Pb2ZrSnO6 (space group P4mm)
functional: MACE-MPA-0+D3(BJ) (machine-learned potential)
cell volume V: 144.2 Å³
number of atoms in the cell: 10

Ti4Mo (space group C2/m)
functional: optB86b-vdW
cell volume V: 163.7 Å³
number of atoms in the cell: 10
volume per atom: 16.37 Å³

SnGeS2 (space group Pmc2_1)
functional: r2SCAN meta-GGA
cell volume V: 189.0 Å³
number of atoms in the cell: 8

Sc3In5 (space group Cmmm)
functional: r2SCAN meta-GGA
cell volume V: 360.0 Å³
number of atoms in the cell: 16
volume per atom: 22.50 Å³